Simulation summary

[r2SCAN+rVV10] RhIBr2 (C2/m): electron mass within layers = 2.1 m_e, electron density of states mass = 5.6 m_e, effective density of conduction states at 300 K = 3.3e+20 per cm³, distance to the next conduction band = 0.00 eV, hole mass = 1.6 m_e, hole mass within layers = 1.5 m_e
[r2SCAN+rVV10] LaYBr6 (C2/m): electron mass within layers = 2.5 m_e, electron density of states mass = 1.8 m_e, effective density of conduction states at 300 K = 6.3e+19 per cm³, distance to the next conduction band = 0.17 eV, hole mass = 2.9 m_e, hole mass within layers = 2.5 m_e
[r2SCAN+U+rVV10] cadmium manganese bromide CdMn5Br12 (C2/m): electron mass within layers = 1.2 m_e, electron density of states mass = 2.5 m_e, effective density of conduction states at 300 K = 9.8e+19 per cm³, distance to the next conduction band of its spin = 0.17 eV, distance to the conduction bottom of the other spin = 0.06 eV, hole mass = 2.5 m_e
[r2SCAN+rVV10] LuPSe4 (P-1): electron mass within layers = 0.53 m_e, electron density of states mass = 1.2 m_e, effective density of conduction states at 300 K = 3.3e+19 per cm³, distance to the next conduction band = 0.66 eV, hole mass = 1.4 m_e, hole mass within layers = 1.3 m_e
[r2SCAN+rVV10] Cr2Se2BrCl (Pmm2): electron mass within layers = 0.41 m_e, electron density of states mass = 2.1 m_e, effective density of conduction states at 300 K = 7.9e+19 per cm³, distance to the next conduction band of its spin = 0.01 eV, distance to the conduction bottom of the other spin = 1.42 eV, hole mass = 0.40 m_e
[r2SCAN+rVV10] Hf(H2PO4)(PO4)·2H2O (P21): electron mass within layers = 2.7 m_e, electron density of states mass = 6.6 m_e, effective density of conduction states at 300 K = 4.3e+20 per cm³, distance to the next conduction band = 0.00 eV, hole mass = 6.7 m_e, hole mass within layers = 4.5 m_e
[r2SCAN+rVV10] C10H10O5Pb (P-1): electron mass within layers = 1.6 m_e, electron density of states mass = 1.7 m_e, effective density of conduction states at 300 K = 5.5e+19 per cm³, distance to the next conduction band = 0.25 eV, hole mass = 2.1 m_e, hole mass within layers = 2.0 m_e